Simulation summary

- CaSb<sub>3</sub>O<sub>4</sub>Br<sub>3</sub> (space group I4mm, #107): r²SCAN+SOC magnitude of the valence-band spin splitting 0.00 meV, conduction-electron spin splitting 0.00 meV
- rhombohedral CrBr<sub>3</sub>, at T = 600 K: r²SCAN+U+rVV10 median speed of heat-carrying phonons along the highest-κ direction 1.5 km/s, median relaxation time τ of the heat carriers in the direction of maximum thermal conductivity 6.0 ps
- ordered Mg<sub>0.5</sub>Zn<sub>0.5</sub>S (space group P-4m2, #115): HSE06 with spin-orbit coupling where it matters, at 300 K electron density-of-states effective mass (HSE06) 0.23 m_e
- La6Pd2C (space group P21/c): DFT-r2SCAN elastic shear modulus 9.8 GPa, Young's modulus of elasticity 27.2 GPa, negative ratio of transverse to axial strain 0.38, ρ 6.66 g/cm³, incompressibility K 38.3 GPa, A^U 3.8
- BaO(110) covered by Ag(001): r²SCAN+rVV10 vertical distance across the interface 2.60 angstrom
- orthorhombic BaNiO2 (space group Cmcm, orthorhombic): DFT-r2SCAN conduction band edge slope dE_c/dT at 300 K with fixed lattice parameters -0.77 meV/K, fixed-lattice zero-point renormalisation of the conduction band edge -240 meV, CBM renormalization at 300 K without thermal expansion -381 meV
- indium scandium aluminum nitride InScAl<sub>3</sub>N<sub>5</sub> (space group R3m, #160), +2.4% [0001] uniaxial strain: DFT-HSE06 calculated direct gap E<sub>g</sub>,dir 2.508 eV, ΔE vs. the undeformed cell 7.423 meV/atom, stress along the uniaxial loading direction (positive for tension) 8.181 GPa
- trigonal Te(10-10)/perovskite YCrO<sub>3</sub>(100) stack: r²SCAN+rVV10 with HSE06 band edges valence band offset E<sub>v</sub>(Te) − E<sub>v</sub>(YCrO<sub>3</sub>) 1.88 eV, conduction band offset E<sub>c</sub>(Te) − E<sub>c</sub>(YCrO<sub>3</sub>) -2.14 eV